{"formula": "Mo1 Se10 Ta4", "sg": "Cm, #8", "xc": "r2SCAN+rVV10", "tantalum 5d occupation number per atom": 3.9, "molybdenum 4d occupation number per atom": 5.2, "Mo 4d-band center vs. E_F (occupied states) [eV]": -2.50, "selenium 4p occupation number per atom": 4.3, "Se 4p-band center vs. E_F (occupied states) [eV]": -3.17}